{"compound": "α-CaF2", "system": "under biaxial strain of -1.5% in the (001) plane, other dimensions fixed", "method": "DFT-PBE", "orientationally averaged effective hole mass (harmonic average) [m_e]": 1.969, "strain energy [meV/atom]": 3.993, "mean biaxial stress (tension positive) [GPa]": -3.112}
{"compound": "NbInO3", "space_group": "R3m, #160", "method": "r²SCAN, averaged at 300 K", "mean hole effective mass m_h* [m_e]": 0.53}